First-principles data

HfZrS4 (hafnium zirconium sulfide) (No. 10)
functional: SevenNet-0+D3(BJ) (machine-learned potential)
unit cell volume: 259.7 Å³
number of formula units Z: 2
volume per atom: 21.64 Å³

Pb4SSeTe2 (No. 12)
functional: GGA-PBE
unit cell volume: 508.8 Å³
number of atoms in the cell: 16